{"formula": "CaLaAlO4", "sg": "I4mm", "case": "compare: mixture", "xc": "BEEF-vdW", "formation energy calculated with the BEEF-vdW functional [eV atom⁻¹]": -3.221, "σ(ΔEf) over the BEEF-vdW ensemble [eV atom⁻¹]": 0.343, "spread in the energy relative to the mixture of competing phases [meV atom⁻¹]": 11, "ensemble fraction with E < E(competing-phase mixture) [%]": 1}
{"formula": "trigonal CaAl4As4S", "sg": "P3m1", "case": "compare: mixture", "xc": "BEEF-vdW", "formation energy calculated with the BEEF-vdW functional [eV atom⁻¹]": -0.797, "σ(ΔEf) over the BEEF-vdW ensemble [eV atom⁻¹]": 0.222, "spread in the energy relative to the mixture of competing phases [meV atom⁻¹]": 8, "ensemble fraction with E < E(competing-phase mixture) [%]": 0.00}